DFT results

r2SCAN+U+rVV10 gives RbFeCl4 [Pnma] a Vzz(Rb) of -2.55 ×10²¹ V/m², a ηQ(Rb) of 0.00, a Rb quadrupolar coupling constant CQ (absolute value) of 8.22 MHz, a position of the highest-frequency peak in the rubidium NQR spectrum of 4.11 MHz, a Vzz(Fe) of -0.79 ×10²¹ V/m² and a ηQ(Fe) of 0.13.
r2SCAN gives FeNiPt [Amm2] a shear modulus G of 78.6 GPa, a Young's modulus of elasticity of 210 GPa, a transverse contraction ratio of 0.34, a density of 13.4 g cm⁻³, a bulk modulus of elasticity of 212 GPa and a Ranganathan–Ostoja-Starzewski anisotropy index of 0.75.
PET-OMat-S (machine-learned potential) gives CsSbTe2 [R3m] a formation enthalpy of -0.53 eV per atom.
r2SCAN+rVV10 predicts that Cs3PmTm2Te6 [C2/m] has an electron m* (∥ b) of 0.41 m_e, an electron m* (∥ a) of 0.41 m_e and an out-of-plane (⊥ ab) electron effective mass m* of 0.60 m_e.
HSE06 gives Te2SeSO8 [Cm] (+0.5% uniaxial strain along [010]) a computed band gap of 4.08 eV.
r2SCAN+rVV10 with HSE06 band edges gives Ti on Hf's site in 1T-HfS2 [P-3m1] (in the growth that favours it most) a formation energy in the +2 charge state with the Fermi level at the valence band maximum of 1.06 eV, a formation energy in the 0 charge state with the Fermi level at the valence band maximum of 0.25 eV, a formation energy in the -1 charge state with the Fermi level at the valence band maximum of 1.78 eV and a formation energy in the -2 charge state with the Fermi level at the valence band maximum of 4.05 eV.
r2SCAN predicts that Sr2Ir3PdSb4 [P-4m2] has an unscreened free-carrier plasma energy ħω_p of 3.90 eV, a smallest eigenvalue of the unscreened plasma frequency tensor of 2.52 eV, a lowest volume plasmon energy Ep of 15.09 eV, a LSPR quality factor −ε′/ε″ (λ = 633 nm) of 0.53, an absorptance averaged over the solar spectrum in the opaque limit of 43 % and a luminous transmittance of a 10 nm thick film of 46 %.
r2SCAN predicts that CrPaO5 [C2] has an absolute value of the spin moment μS at the Cr site (SOC included) of 0.89 Bohr magnetons.
r2SCAN+rVV10 predicts that LiAsF6·3H2O [P63mc] has an average on-site IFC (Li) of 65 N/m, an average on-site IFC (H) of 296 N/m, an average on-site IFC (As) of 839 N/m, an average on-site IFC (O) of 615 N/m and an average on-site IFC (F) of 187 N/m.
rMS-RPBEl predicts that Au2CuPbTe4 [I-42m] (remark: doubtful: it includes the strain energy of another functional's geometry) has a formation enthalpy of -0.09 eV per atom.
PBEsol+DMFT gives FeReAu2Ga4 [Pmm2] (1 + 1 superlattice) a largest screened d-shell local moment in the paramagnetic phase of 1.241 Bohr magnetons, a largest instantaneous d-electron local moment of 2.058 Bohr magnetons and a m*/m_band of 2.101.
r2SCAN gives Co4Ir [I4/m] an ε″ (interband, 3 eV) of 19 and an ε″ (interband, 5 eV) of 6.0.
r2SCAN gives Mg3In4Sn2 [C2/c] a PDOS(EF) of indium 5s orbitals per eV per atom of In of 0.12, a PDOS(EF) of indium 5p orbitals per eV per atom of In of 0.35, a PDOS(EF) of tin 5s orbitals per eV per atom of Sn of 0.083 and a PDOS(EF) of tin 5p orbitals per eV per atom of Sn of 0.43.
r2SCAN with HSE06 band edges predicts that the Pb3Bi/a-SiO2 interface (remark: a learned potential made the glass; doubtful) has a hole Schottky barrier of 5.334 eV.
r2SCAN+rVV10 predicts that Al2BiAs [I-42d] has a magnetic moment per atom of 0.00 μ_B/atom.
r2SCAN gives a (10-10) film of Ba2TiMnSe6 (approximately 12 Å thick, with S on the outermost Se sites) a work function Φ of 4.07 eV.